According to r²SCAN, Ac3MnAlS7 [P63] has a distance to the convex hull of 0.0 meV atom⁻¹, a cohesive energy (E_coh) of 5.27 eV atom⁻¹, a calculated density of 5.51 g/cc and a formation energy with SOC of -2.096 eV atom⁻¹.
At the r²SCAN level, Cu2HgSiSeS3 [Cm] shows a distance to the convex hull of 30 meV atom⁻¹, a cohesive energy (E_coh) of 3.49 eV atom⁻¹, a calculated density of 5.51 g/cc and a formation energy with SOC of -0.458 eV atom⁻¹.
At the r²SCAN level, Na4S5Si2 [P-1, no. 2] shows a distance to the convex hull of 0.0 meV atom⁻¹, a cohesive energy (E_coh) of 3.78 eV atom⁻¹ and a calculated density of 2.18 g/cc.
According to r2SCAN+rVV10, AtCl8Cs5S4U2 [Immm, no. 71] has a distance to the convex hull of 0.0 meV atom⁻¹, a calculated density of 4.31 g/cc and a formation energy with SOC of -1.971 eV atom⁻¹.
According to r2SCAN+rVV10, C6H15ClN2O [P21, no. 4] has a distance to the convex hull of 74 meV atom⁻¹, a cohesive energy (E_coh) of 4.16 eV atom⁻¹ and a calculated density of 1.26 g/cc.
At the r2SCAN+rVV10 level, C12H14Cl2N2Sn [P21/c, no. 14] shows a distance to the convex hull of 188 meV atom⁻¹, a cohesive energy (E_coh) of 4.69 eV atom⁻¹, a calculated density of 1.87 g/cc and a formation energy with SOC of -0.147 eV atom⁻¹.
According to r2SCAN+rVV10, Li3PaTe6V2 [C2/m, no. 12] has a distance to the convex hull of 0.0 meV atom⁻¹, a cohesive energy (E_coh) of 3.99 eV atom⁻¹, a calculated density of 6.16 g/cc and a formation energy with SOC of -0.945 eV atom⁻¹.
According to r²SCAN, BiSc(BO3)2 [R-3] has a distance to the convex hull of 0.0 meV atom⁻¹, a cohesive energy (E_coh) of 6.21 eV atom⁻¹, a calculated density of 5.41 g/cc and a formation energy with SOC of -2.578 eV atom⁻¹.